{"formula": "hexagonal Zr(0001) on a rhombohedral Ga2O3(0001) substrate", "xc": "r2SCAN+rVV10 with HSE06 band edges", "remark": "this method failed a lab check: a barrier's change between two metals on one substrate", "Schottky barrier height for electrons [eV]": 0.383, "Schottky barrier height for holes [eV]": 4.25}
{"formula": "Ti(10-10)/single-layer α-In2Se3 (tetrahedral In down)", "xc": "r2SCAN+rVV10 with HSE06 band edges", "remark": "the sheet didn't stay whole; this method failed a lab check: a barrier's change between two contacts, against spectra", "Schottky barrier height for electrons [eV]": 0.406, "Schottky barrier height for holes [eV]": 1.13}
{"formula": "rhombohedral PdCoO2(01-15) on a hexagonal CdSe(10-10) substrate", "xc": "r2SCAN+rVV10 with HSE06 band edges", "remark": "this method failed a lab check: a barrier's change between two metals on one substrate", "Schottky barrier height for electrons [eV]": -0.15, "Schottky barrier height for holes [eV]": 1.61}
{"formula": "I4/mmm In(101) on P63/mmc WSe2(0001)", "xc": "r2SCAN+rVV10 with HSE06 band edges", "remark": "this method failed a lab check: a barrier's change between two metals on one substrate", "Schottky barrier height for electrons [eV]": 0.294, "Schottky barrier height for holes [eV]": 1.12}
{"formula": "hexagonal Hf5Si3(0001) on a cubic AgBr(111) substrate", "xc": "r2SCAN+rVV10 with HSE06 band edges", "remark": "this method failed a lab check: a barrier's change between two metals on one substrate", "Schottky barrier height for electrons [eV]": 0.37, "Schottky barrier height for holes [eV]": 1.57}
{"formula": "NbAl3 deposited on F-terminated diamond(110)", "xc": "r2SCAN with HSE06 band edges", "remark": "this method failed its lab check", "Schottky barrier height for electrons [eV]": 2.25, "Schottky barrier height for holes [eV]": 3.05}
{"formula": "Na deposited on CdSe(000-1)", "xc": "r2SCAN with HSE06 band edges", "remark": "this method failed a lab check: a barrier's change between two contacts on one III–V crystal; this method failed a lab check: a barrier's change between two nitrides or other such compounds on Si or Ge", "Schottky barrier height for electrons [eV]": -0.48, "Schottky barrier height for holes [eV]": 1.90}
{"formula": "orthorhombic SrNbO3(100) on a perovskite GdScO3(001) substrate", "xc": "r2SCAN+rVV10 with HSE06 band edges", "remark": "this method failed a lab check: a barrier's change between two metals on one substrate; 4f levels left out", "Schottky barrier height for electrons [eV]": 2.30, "Schottky barrier height for holes [eV]": 3.99}